Computed values

optB88-vdW run on 4H(b)-TaSe2 finished: unit cell volume = 267.5 Å³, number of atoms in the cell = 12, volume per atom = 22.29 Å³
LDA run on TaNbMo2As8 [Cm, monoclinic] finished: unit cell volume (24 atoms) = 410.4 Å³, volume per atom = 17.10 Å³
r2SCAN run on CaAg2Zn3 [P6/mmm, hexagonal] finished: unit cell volume = 110.5 Å³, number of atoms in the cell = 6
HSE06+D3 run on Ga3SiCN3 [Pm] finished: unit cell volume (8 atoms) = 86.24 Å³, volume per atom = 10.78 Å³
OFR2 run on RuSn2 [P4/mmm, tetragonal] finished: unit cell volume = 60.95 Å³, number of atoms in the cell = 3
r2SCAN run on NaMgHgSb [F-43m, cubic] finished: unit cell volume = 383.1 Å³, number of formula units Z = 4, volume per atom = 23.95 Å³
PET-OMat-S (machine-learned potential) run on FeMg3S8 [R-3, rhombohedral] finished: unit cell volume (hexagonal axes) = 626.4 Å³, number of atoms in the cell = 36
PBEsol run on Ta2VC3 [I4/mmm, tetragonal] finished: unit cell volume = 124.6 Å³, number of formula units Z = 2
PBEsol run on Li6AgZn [R-3m, rhombohedral] finished: unit cell volume (hexagonal axes) = 386.0 Å³, number of formula units Z = 3
LDA run on NbRuMo2 [F-43m, cubic] finished: unit cell volume (Z = 4) = 241.9 Å³
MACE-MPA-0+D3(BJ) (machine-learned potential) run on Ga4Se3S [P3m1, trigonal] finished: unit cell volume (8 atoms) = 193.6 Å³, volume per atom = 24.20 Å³
r2SCAN run on SrCd2Al3 [P6/mmm, hexagonal] finished: unit cell volume (6 atoms) = 134.7 Å³
r2SCAN run on Ga2Al4O9 [C2/m, monoclinic] finished: unit cell volume (60 atoms) = 580.8 Å³
r2SCAN+rVV10 run on Ge3As2Se3 [P4/mmm, tetragonal] finished: unit cell volume = 166.5 Å³, number of formula units Z = 1, volume per atom = 20.81 Å³
r2SCAN run on LiMn2N3 [Cmc21, orthorhombic] finished: unit cell volume (24 atoms) = 260.4 Å³, volume per atom = 10.85 Å³
r2SCAN+rVV10 run on NaSiB6 [Cmcm, orthorhombic] finished: unit cell volume (Z = 16) = 1206 Å³
r2SCAN run on TlAgSe [P21/m, monoclinic] finished: unit cell volume = 155.1 Å³, number of formula units Z = 2
PBE run on NaBiO2 [C2/c, monoclinic] finished: unit cell volume = 257.1 Å³, number of atoms in the cell = 16
r2SCAN run on Ti2SiO6 [P-1, triclinic] finished: unit cell volume (36 atoms) = 409.3 Å³, volume per atom = 11.37 Å³
HSE06 run on W2Rh2CuAl3 [P4mm] finished: unit cell volume (8 atoms) = 114.5 Å³
r2SCAN run on Cs3TaF8 [P63mc, hexagonal] finished: unit cell volume (24 atoms) = 482.6 Å³
LDA run on Al [Im-3m, cubic] finished: unit cell volume = 32.52 Å³, number of atoms in the cell = 2
r2SCAN run on Ru3Cu4Al3 [Pm, monoclinic] finished: unit cell volume (Z = 1) = 128.5 Å³
MS-PBEl run on CdTa2O6 [C2/m, monoclinic] finished: unit cell volume = 248.0 Å³, number of formula units Z = 2, volume per atom = 13.78 Å³
PBEsol run on Be2NiCo [Fm-3m] finished: unit cell volume = 135.8 Å³, number of formula units Z = 4
r2SCAN run on AlTaC2 [R-3m, rhombohedral] finished: unit cell volume (hexagonal axes, 12 atoms) = 125.2 Å³, volume per atom = 10.43 Å³
r2SCAN+U run on Ca2MnTiO6 [I4/m, tetragonal] finished: unit cell volume = 214.8 Å³, number of formula units Z = 2
CHGNet 0.3.0 (machine-learned potential) run on Cs4Ge3S3 [Fmm2] finished: unit cell volume = 1465 Å³, number of atoms in the cell = 40, volume per atom = 36.63 Å³
r2SCAN run on Bi4Se3 [C2/m, monoclinic] finished: unit cell volume = 456.5 Å³, number of atoms in the cell = 14, volume per atom = 32.61 Å³
HSE06+D3 run on TeSe2 [R-3m, rhombohedral] finished: unit cell volume (hexagonal axes, 9 atoms) = 256.0 Å³
r2SCAN run on BaSrHf2N4 [P21/m] finished: unit cell volume (16 atoms) = 276.0 Å³, volume per atom = 17.25 Å³
optB88-vdW run on Mg2CdSe3 [Cmc21, orthorhombic] finished: unit cell volume (24 atoms) = 659.7 Å³